Computed values

1. rhombohedral rubidium cadmium fluoride (RbCdF3) (#167): r2SCAN formation energy from the elements -2.71 eV/atom
2. glaserite-type V2ErK3O8 (#164): r2SCAN (remark: 4f levels left out) ΔE_hull 0.0 meV atom⁻¹, ρ 3.79 g/cm³